First-principles data

With PBE+U, we obtain for MnGdGe2 in Immm a unit cell volume of 898.1 Å³, a number of atoms in the cell of 48 and a volume per atom of 18.71 Å³.
With DFT-r2SCAN, we obtain for InRuCaGe2 in C2/m a unit cell volume (Z = 16) of 1691 Å³.